Computed values

compound; method; remark; result
cubic PbS(111) covered by face-centered cubic Pt(111), coincidence cell 4; r²SCAN+rVV10 with HSE06 band edges; this method failed a lab check: a barrier's change between two metals on one substrate; Schottky barrier Φ_p -0.0128 eV
Cd2SeTe(001)–Yb interface; r²SCAN with HSE06 band edges; "this method failed a lab check: a barrier's change between two contacts on one III–V crystal; this method failed a lab check: a barrier's change between two nitrides or other such compounds on Si or Ge"; Schottky barrier Φ_p 1.46 eV
amorphous Ti0.8Hf0.2O1.22N0.52/GaN stack; r²SCAN with hybrid band edges; a learned potential made the glass; valence band offset of GaN with respect to Ti0.8Hf0.2O1.22N0.52 0.033 eV
crystalline Rh on amorphous Al2O3 with 2 O/nm² between them; r²SCAN with HSE06 band edges; "a learned potential made the glass; doubtful"; Schottky barrier Φ_p 3.322 eV
crystalline Ta3MoC4 on amorphous HfSiO4; r²SCAN with HSE06 band edges; "a learned potential made the glass; doubtful"; Schottky barrier Φ_p 4.058 eV
crystalline V/amorphous Al2O3 stack, interfacial oxygen 7 nm⁻²; r²SCAN with HSE06 band edges; "a learned potential made the glass; doubtful"; Schottky barrier Φ_p 4.742 eV
crystalline NiRe/amorphous ZrO2 stack, interfacial oxygen 2 nm⁻²; r²SCAN with HSE06 band edges; "a learned potential made the glass; doubtful"; Schottky barrier Φ_p 3.384 eV
amorphous La0.7Lu0.3O1.09N0.27 on 4H-SiC; r²SCAN with hybrid band edges; a learned potential made the glass; valence band offset of 4H-SiC with respect to La0.7Lu0.3O1.09N0.27 0.497 eV
crystalline ScVC2/amorphous HfSiO4 stack, interfacial oxygen 2 nm⁻²; r²SCAN with HSE06 band edges; "a learned potential made the glass; doubtful"; Schottky barrier Φ_p 4.815 eV
TaY on amorphous ZrO2; r²SCAN with HSE06 band edges; "a learned potential made the glass; doubtful"; Schottky barrier Φ_p 4.39 eV
amorphous La0.7Ca0.3O1.35/GaN stack; r²SCAN with hybrid band edges; a learned potential made the glass; valence band offset of GaN with respect to La0.7Ca0.3O1.35 0.286 eV
amorphous Hf0.4Zr0.6O2/GaN stack; r²SCAN with hybrid band edges; a learned potential made the glass; valence band offset of GaN with respect to Hf0.4Zr0.6O2 1.127 eV
amorphous Ba0.8Nb0.2O1.3/GaN stack; r²SCAN with hybrid band edges; a learned potential made the glass; valence band offset of GaN with respect to Ba0.8Nb0.2O1.3 -0.072 eV
largely disordered Ca/amorphous HfO2 stack, interfacial oxygen 2 nm⁻²; r²SCAN with HSE06 band edges; "a learned potential made the glass; doubtful"; Schottky barrier Φ_p 4.702 eV